formula & space group & case & method & remark & result \\
\hline
Ba₂Sc₂(B₂O₅)(BO₃)₂ & C2/c & holes & HSE06 + SOC & - & (PF/τ)_max (300 K) 9.6 ×10¹⁰ W/(m K² s); (PF/τ)_max (600 K) 14 ×10¹⁰ W/(m K² s); (PF/τ)_max (900 K) 13 ×10¹⁰ W/(m K² s) \\
Ba3LaIrO6 & R-3c & electrons & HSE06 + SOC & - & (PF/τ)_max (300 K) 8.0 ×10¹⁰ W/(m K² s); (PF/τ)_max (600 K) 19 ×10¹⁰ W/(m K² s); (PF/τ)_max (900 K) 28 ×10¹⁰ W/(m K² s) \\
HgCd₂Te₃ & Cc & holes & HSE06 + SOC & - & (PF/τ)_max (300 K) 5.3 ×10¹⁰ W/(m K² s); (PF/τ)_max (600 K) 15 ×10¹⁰ W/(m K² s); (PF/τ)_max (900 K) 28 ×10¹⁰ W/(m K² s) \\
Ba₂MgAs₂ & Cmc2₁ & conduction-band electrons & r²SCAN + SOC & - & maximum PF/τ at 300 K with a Seebeck coefficient of at least 100 μV/K in magnitude 3.6 ×10¹⁰ W/(m K² s); maximum PF/τ at 600 K with a Seebeck coefficient of at least 100 μV/K in magnitude 12 ×10¹⁰ W/(m K² s); maximum PF/τ at 900 K with a Seebeck coefficient of at least 100 μV/K in magnitude 28 ×10¹⁰ W/(m K² s) \\
PbS (lead monosulfide) & Pnma & holes & r²SCAN + SOC & The undoped crystal's own electrons and holes change the coefficient by 10 μV/K or more up to 10¹⁸ per cm³ at 900 K, and the second set's often at heavier doping and lower temperature too. Those values hang on the gap, and on giving electrons and holes the same relaxation time. r2SCAN usually makes a gap too narrow. HSE06 gives these bands a gap of 1.31 eV & (PF/τ)_max (300 K) 14 ×10¹⁰ W/(m K² s); (PF/τ)_max (600 K) 43 ×10¹⁰ W/(m K² s); (PF/τ)_max (900 K) 78 ×10¹⁰ W/(m K² s) \\
PtSiS & Pca21 & electrons & r²SCAN + SOC & - & (PF/τ)_max (300 K) 8.4 ×10¹⁰ W/(m K² s); (PF/τ)_max (600 K) 24 ×10¹⁰ W/(m K² s); (PF/τ)_max (900 K) 42 ×10¹⁰ W/(m K² s) \\
Mg₃WO₆ & P2₁/c & conduction-band electrons & r²SCAN + SOC & - & (PF/τ)_max (300 K) 11 ×10¹⁰ W/(m K² s); (PF/τ)_max (600 K) 17 ×10¹⁰ W/(m K² s); (PF/τ)_max (900 K) 17 ×10¹⁰ W/(m K² s) \\
α-PtO2 & P-3m1 & electrons & r²SCAN + SOC & - & (PF/τ)_max (300 K) 27 ×10¹⁰ W/(m K² s); (PF/τ)_max (600 K) 74 ×10¹⁰ W/(m K² s); (PF/τ)_max (900 K) 110 ×10¹⁰ W/(m K² s) \\
TmMgGa & P6̄2m & conduction-band electrons & hybrid DFT (HSE06) & - & (PF/τ)_max (300 K) 2.7 ×10¹⁰ W/(m K² s); (PF/τ)_max (600 K) 11 ×10¹⁰ W/(m K² s); (PF/τ)_max (900 K) 22 ×10¹⁰ W/(m K² s) \\
NdPdBi & F-43m & electrons & hybrid DFT (HSE06) & - & (PF/τ)_max (300 K) 21 ×10¹⁰ W/(m K² s); (PF/τ)_max (600 K) 51 ×10¹⁰ W/(m K² s); (PF/τ)_max (900 K) 84 ×10¹⁰ W/(m K² s) \\
Ga₈As₇N & F4̄3m & holes & r²SCAN + SOC & The undoped crystal's own electrons and holes change the coefficient by 10 μV/K or more up to 10²⁰ per cm³ at 300 K, up to 10²⁰ at 600 K and up to 10²⁰ at 900 K, and the second set's often at heavier doping and lower temperature too. Those values, of which some even have their sign reversed, hang on the overlap, and on giving electrons and holes the same relaxation time. r2SCAN can close a real gap. HSE06 gives these bands no gap & (PF/τ)_max (300 K) 10 ×10¹⁰ W/(m K² s); (PF/τ)_max (600 K) 30 ×10¹⁰ W/(m K² s); (PF/τ)_max (900 K) 48 ×10¹⁰ W/(m K² s) \\
Sn₃As₄ & P4̄3m & conduction-band electrons & HSE06 + SOC & - & maximum PF/τ at 300 K with a Seebeck coefficient of at least 100 μV/K in magnitude 7.9 ×10¹⁰ W/(m K² s); maximum PF/τ at 600 K with a Seebeck coefficient of at least 100 μV/K in magnitude 32 ×10¹⁰ W/(m K² s) \\
Sr₂TaN₃ & C2/c & conduction-band electrons & HSE06 + SOC & - & (PF/τ)_max (300 K) 14 ×10¹⁰ W/(m K² s); (PF/τ)_max (600 K) 24 ×10¹⁰ W/(m K² s); (PF/τ)_max (900 K) 32 ×10¹⁰ W/(m K² s) \\
LuBiO₄ & C2/c & conduction-band electrons & HSE06 + SOC & - & (PF/τ)_max (300 K) 2.4 ×10¹⁰ W/(m K² s); (PF/τ)_max (600 K) 6.3 ×10¹⁰ W/(m K² s); (PF/τ)_max (900 K) 11 ×10¹⁰ W/(m K² s) \\
BaAu2Te2 & I41/amd & electrons & HSE06 + SOC & - & (PF/τ)_max (300 K) 6.2 ×10¹⁰ W/(m K² s); (PF/τ)_max (600 K) 17 ×10¹⁰ W/(m K² s); (PF/τ)_max (900 K) 30 ×10¹⁰ W/(m K² s) \\
alpha-aluminum(III) oxide & R3̄c & conduction-band electrons & HSE06 + SOC & - & (PF/τ)_max (300 K) 2.6 ×10¹⁰ W/(m K² s); (PF/τ)_max (600 K) 7.2 ×10¹⁰ W/(m K² s); (PF/τ)_max (900 K) 13 ×10¹⁰ W/(m K² s) \\